Computed values

## LiAg2Au (space group Fmmm, orthorhombic)
LDA results
unit-cell volume: 246.3 Å³
number of formula units Z: 4

## Ho2Tl (space group P63/mmc, hexagonal)
PBE results
volume of the unit cell (Z = 2): 168.2 Å³

## Ta2W2CN3 (space group P3m1, trigonal)
MACE-MPA-0 (machine-learned potential) results
cell volume (Z = 1): 84.31 Å³

## Th2NAsO (space group Cm, monoclinic)
MACE-MPA-0+D3(BJ) (machine-learned potential) results
unit cell volume: 777.9 Å³
number of formula units Z: 8
volume per atom: 19.45 Å³

## K2HgGeSe4 (space group I-42m, tetragonal)
HSE06 results
unit cell volume: 457.2 Å³
number of atoms in the cell: 16

## Be5TiN4 (space group P63/mmc, hexagonal)
r2SCAN results
volume of the conventional unit cell: 573.6 Å³
number of formula units Z: 8

## Cd4Se2STe (space group Pmm2)
LDA results
cell volume: 219.3 Å³
number of formula units Z: 1
volume per atom: 27.41 Å³

## Np2Rh2In (space group P4/mbm)
MACE-MPA-0 (machine-learned potential) results
unit cell volume (Z = 2): 210.9 Å³

## YScInN3 (space group P3m1, trigonal)
PBEsol results
cell volume V: 75.76 Å³
number of formula units Z: 1

## Ba3Mo2O8 (space group C2, monoclinic)
r2SCAN+U results
cell volume: 439.4 Å³
number of atoms in the cell: 26
volume per atom: 16.90 Å³

## Ru2O5 (space group C2/m, monoclinic)
PBEsol results
unit cell volume: 175.9 Å³
number of atoms in the cell: 14

## CaThBi2 (space group P4/mmm, tetragonal)
r2SCAN results
cell volume V (Z = 1): 137.4 Å³

## W4SeTe7 (space group Pm, monoclinic)
rev-vdW-DF2 results
conventional cell volume: 298.7 Å³
number of atoms in the cell: 12
volume per atom: 24.89 Å³

## Cu2HfBr6 (space group R-3, rhombohedral)
OFR2 results
unit-cell volume (hexagonal axes): 704.4 Å³
number of formula units Z: 3

## FrRb2I3 (space group P-3m1)
r2SCAN results
volume of the unit cell: 326.2 Å³
number of atoms in the cell: 6
volume per atom: 54.37 Å³

## LaCuOSe (space group P4/nmm)
AM05 results
volume of the unit cell (8 atoms): 139.8 Å³
volume per atom: 17.48 Å³

## Bi3SeS2I3 (space group P63cm, hexagonal)
r2SCAN+D4 results
unit cell volume: 614.7 Å³
number of atoms in the cell: 18

## MnAm(SeO3)2Cl (space group P-1)
r2SCAN+U results
unit cell volume (22 atoms): 356.0 Å³
volume per atom: 16.18 Å³

## InGa2BSb4 (space group R3m, rhombohedral)
MACE-MPA-0 (machine-learned potential) results
unit cell volume (hexagonal axes): 679.3 Å³
number of atoms in the cell: 24
volume per atom: 28.30 Å³

## monoclinic wolframite ScNbO4
r2SCAN results
unit cell volume (Z = 2): 140.2 Å³
volume per atom: 11.69 Å³

## MnRhAs (space group P-62m, hexagonal)
r2SCAN results
unit cell volume (Z = 3): 135.1 Å³

## Na2SnSTe2 (space group P3m1, trigonal)
HSE06 results
cell volume (6 atoms): 165.3 Å³

## CrIn2SnAs4 (space group I-42m, tetragonal)
HSE06+D3 results
cell volume (Z = 2): 419.2 Å³

## AuAl (space group Fd-3m, cubic)
revPBE results
conventional cell volume (Z = 8): 288.5 Å³
volume per atom: 18.03 Å³

## Sr2Ca2Sb2Se (space group I4/mmm, tetragonal)
HSE06 results
unit cell volume (Z = 2): 488.6 Å³

## MnCrTe2Cl (space group Pnma, orthorhombic)
r2SCAN+rVV10 results
cell volume V: 490.4 Å³
number of atoms in the cell: 20

## SrAs2SeS3 (space group P1, triclinic)
r2SCAN results
conventional cell volume (7 atoms): 194.6 Å³
volume per atom: 27.79 Å³

## ZnTe (space group F-43m)
bond-order (force field) results
volume of the unit cell: 219.1 Å³
number of formula units Z: 4

## Ga4Se3S (space group P-6m2, hexagonal)
PBE+D3(BJ) results
unit cell volume: 378.0 Å³
number of formula units Z: 2

## L12 TiPt3
LAK results
cell volume V (4 atoms): 62.33 Å³
volume per atom: 15.58 Å³

## Si2CGe (space group Pmn21, orthorhombic)
BEEF-vdW results
cell volume V (Z = 2): 120.9 Å³

## Sb4Te3Se3 (space group R3m, rhombohedral)
rev-vdW-DF2 results
unit cell volume (hexagonal axes): 894.9 Å³
number of formula units Z: 3